## La3FeC4 in C2/m
r²SCAN results
remark: metallic, and in good metals electrons carry most of the heat
B/G: 2.60
longitudinal sound velocity: 4.66 km/s
transverse speed of sound: 2.35 km/s
mean acoustic wave velocity: 2.63 km/s
Debye temperature (Θ_D): 303 K
minimum lattice thermal conductivity κ_min: 0.78 W/(m·K)

## BaBiAlS4 in P21/m
r²SCAN+rVV10 results
avg. Bader vol. (Ba): 27.1 Å³
avg. Bader vol. (Bi): 22.2 Å³
avg. Bader vol. (Al): 4.8 Å³
avg. Bader vol. (S): 31.4 Å³

## Cd2Zn4STe2Se3 in Cm, -3% biaxial strain in the (001) plane, other dimensions held
GGA-PBEsol results
calculated E_g: 0.9 eV

## K6Na3GaSb4 in P63/mmc
r²SCAN+rVV10 results
hull distance: 0.0 meV atom⁻¹
cohesive energy: 2.25 eV per atom
crystallographic density D_x: 3.10 g/cc
formation energy per atom including spin-orbit coupling: -0.597 eV per atom

## Li3CeBi2Se6 in C2/m
r²SCAN shifted to the HSE06 gap results
calculated onset energy in excess of the band gap E_g: 1.34 eV
absorption threshold for vertical transitions at α = 10 μm⁻¹: 4.17 eV
coefficient of direct absorption for 589 nm light: 0.00 per μm
limiting efficiency of a 0.5-micrometre-thick solar cell based on the direct absorption spectrum: 1.7 %

## gallium(III) antimonide, [001]–[110] shear strain: +1.2%
r²SCAN results
lowest Γ-point phonon frequency excluding acoustic modes (imaginary reported as negative): 221.6 1/cm
mean κ_lat (T = 300 K): 37.80 W/(m·K)
average κ_L at 300 K (isotopically pure): 38.76 W/(m·K)
experiment: unstrained GaSb (cubic, F-43m): thermal conductivity 0.35 W/(cm K) (298 K)

## SrCaPt2 in P-6m2
r²SCAN results
interband imaginary permittivity ε″ at 0.5 eV: 25
interband imaginary permittivity ε″ at 0.75 eV: 8.1
interband imaginary permittivity ε″ at 1 eV: 6.2
interband imaginary permittivity ε″ at 1.25 eV: 5.6
interband imaginary permittivity ε″ at 1.5 eV: 5.7
interband imaginary permittivity ε″ at 2 eV: 4.5

## Cu2Ga2Te3S in C2, Ga on Cu's site, in the growth that favours it most
r²SCAN+rVV10 with HSE06 band edges results
remark: further charges may be stable
defect formation energy E^f for a mid-gap Fermi level: 1.52 eV

## hafnium zirconate in P21, substitutional Ga impurity at the Zr site
HSE results
remark: further charges may be stable
trap level E_t − E_v (+1/-1): 1.21 eV
trap depth E_c − E_t (+1/-1): 4.52 eV

## Ba2Pt6AsP in R-3m
r²SCAN results
L* value: 75
colour parameter a*: 1
b*: 2
C*: 2

## WMo3 in P2/m
r²SCAN results
maximum phonon frequency: 271 1/cm
average phonon frequency ⟨ω⟩: 188 1/cm
Debye temperature θ_D from the average phonon frequency: 361 K
largest gap in the phonon spectrum: 0 1/cm
zero-point energy correction: 35.0 meV atom⁻¹
constant-volume specific heat capacity at 298 K: 0.197 J g⁻¹ K⁻¹

## VZn2 in I4/mmm
r²SCAN results
principal EFG component V_zz at the V site: -0.65 ×10²¹ V/m²
η_Q(V): 0.06
magnitude of the V quadrupole coupling constant: 0.819 MHz
highest nuclear quadrupole resonance frequency of vanadium: 0.175 MHz
principal EFG component V_zz at the Zn site: -2.80 ×10²¹ V/m²
η_Q(Zn): 0.13

## K2YInCl6 in R3
r²SCAN+rVV10 results
formation enthalpy: -2.2 eV per atom

## NiPtZn2 in Pmmn
r²SCAN results
number of 3d electrons per nickel atom in filled states: 9.1
Ni 3d-band center vs. E_F (occupied states): -1.52 eV
number of 5d electrons per platinum atom in filled states: 9.3
Pt 5d-band center vs. E_F (occupied states): -3.74 eV
number of 3d electrons per zinc atom in filled states: 10
Zn 3d-band center vs. E_F (occupied states): -7.49 eV

## Sr6SnSi2 in Immm
r²SCAN results
avg. Bader vol. (Sr): 25.2 Å³
avg. Bader vol. (Sn): 66.5 Å³
avg. Bader vol. (Si): 44.0 Å³

## SrRuCdH6 in R3m
HSE results
calculated smallest direct gap: 3.686 eV

## PtS2 in Pnnm, on the lattice of NiS2
HSE results
calculated E_g: 0.0 eV
experiment: unstrained PtS2 (P-3m1): band gap 0.95 eV

## Cu3Au(111) on an AlF3(10−10) (rhombohedral trifluoride structure) substrate
r²SCAN+rVV10 results
remark: this method failed a lab check: a work of adhesion's change between two substrates
work of interfacial separation per unit area: 0.23 J m⁻²
work of adhesion (lesser of the work of separation and twice the metal surface energy): 0.23 J m⁻²
equilibrium contact angle: 149 °

## CaZn2Br6·6H2O in C2/m
r²SCAN+rVV10 results
hull distance: 12 meV atom⁻¹
cohesive energy: 3.41 eV per atom
crystallographic density D_x: 2.99 g/cc

## amorphous Bi0.67W0.33O1.995
r²SCAN+rVV10 results
remark: a learned potential made the glass
dens.: 7.525 g/cc
tensile modulus: 39.600 GPa
⟨CN_cation⟩: 5.505
average nearest-neighbor bond length: 2.188 Å
formation energy: -1.771 eV per atom

## FeBrF3 in P21
HSE results
max abs(m) in Fe atomic spheres: 3.87 μB
max abs(m) in F atomic spheres: 0.25 μB

## Mn7C in P-1
r²SCAN results
maximum local magnetic moment: 3.75 μB
J_s: 0.00 T
absolute spin polarisation at the Fermi level: 0.00 %
energy gain of the FM state over the most stable alternative spin configuration: -170 meV per magnetic atom

## NaAg2InCl6 in R3
N12 results
effective mass of electrons: 0.44 mₑ

## AuInSnSe3 in Cmcm
r²SCAN+rVV10 results
hole effective mass along the b axis: 0.21 mₑ
m*_h,∥c: 0.36 mₑ
hole effective mass along the a axis: 0.87 mₑ